* Li5Nb6O18 in P1, triclinic: r²SCAN shear modulus of elasticity 63.3 GPa, elastic modulus 158 GPa, Poisson's ratio ν 0.25, volumetric mass density 4.57 g/cm3, bulk modulus −V(∂P/∂V) 104 GPa, universal anisotropic index 0.13
* rock-salt TiN in Fm-3m, cubic: r²SCAN shear modulus of elasticity 203 GPa, elastic modulus 495 GPa [expt.: shear modulus = 210 GPa (polycrystal, 298 K), Young's modulus = 350 GPa]
* tetragonal WB: LDA shear modulus of elasticity 223 GPa, elastic modulus 558 GPa [expt.: WB (β, orthorhombic Bf CrB-type, Cmcm): Young's modulus = 608 GPa]
* Zr7SiO16 in P1, triclinic: r²SCAN shear modulus of elasticity 62 GPa, elastic modulus 163 GPa
* BaMg5Bi4 in P-3m1: r²SCAN shear modulus of elasticity 17 GPa, elastic modulus 44 GPa
* Y5AuSn3 in P6_3/mcm, hexagonal: r²SCAN shear modulus of elasticity 41.8 GPa, elastic modulus 104 GPa, Poisson's ratio ν 0.25, volumetric mass density 6.81 g/cm3, bulk modulus −V(∂P/∂V) 66.1 GPa, universal anisotropic index 0.19
* MnP-type PdGe in Pnma, orthorhombic: r²SCAN shear modulus of elasticity 53 GPa, elastic modulus 141 GPa
* LuAuAl in P-62m: r²SCAN shear modulus of elasticity 48.7 GPa, elastic modulus 127 GPa, Poisson's ratio ν 0.31, volumetric mass density 11.2 g/cm3, bulk modulus −V(∂P/∂V) 111 GPa, universal anisotropic index 1.0
* SrRu2O4 in I4_1/amd, tetragonal: r²SCAN shear modulus of elasticity 47 GPa, elastic modulus 127 GPa
* ZnInAlS4 in I-4, tetragonal: r²SCAN shear modulus of elasticity 24.8 GPa, elastic modulus 62.7 GPa, Poisson's ratio ν 0.27, volumetric mass density 3.50 g/cm3, bulk modulus −V(∂P/∂V) 44.8 GPa, universal anisotropic index 1.2
* Mg2InIrO6 in R3, rhombohedral: r²SCAN shear modulus of elasticity 77.4 GPa, elastic modulus 202 GPa, Poisson's ratio ν 0.30, volumetric mass density 6.79 g/cm3, bulk modulus −V(∂P/∂V) 170 GPa, universal anisotropic index 0.03
* NaAlSi2O6 jadeite: r2SCAN+rVV10 shear modulus of elasticity 90 GPa, elastic modulus 223 GPa [expt.: shear modulus = 85 GPa (jadeite, single crystal, 298 K, isotropic average)]